| Crystal | Symmetry | Theory | Volume-normalized absorption cross section of a small nanosphere in water (400–700 nm) [μm²/μm³] | Volume-normalized absorption cross section of a small nanosphere in water (700–1350 nm) [μm²/μm³] |
|---|---|---|---|---|
| K2YbCuCl6 | Fm-3m | r2SCAN+rVV10 | 0.42 | 0.39 |
| Rh2IrGe4 | C2/m | r2SCAN | 12 | 5.0 |